First-principles data

r2SCAN with spin-orbit coupling predicts that Al₂Be₂CsSbTe₄ (P4̄2₁m) has a r2SCAN spin splitting at the valence band maximum of 0.000 meV, a r2SCAN k-linear spin-splitting coefficient at the VBM of 0.09 eV Å, a relative weight of the Rashba component in the r2SCAN valence-band-edge spin texture of 0.00 %, a CBM spin splitting (r2SCAN) of 0.000 meV and a linear spin-splitting coefficient at the conduction band minimum (r2SCAN) of 0.06 eV Å.